First-principles data

With r2SCAN+D3(BJ), we obtain for WVS2Se2 (P-6m2, hexagonal) a cell volume per atom of 19.0 Å³/atom.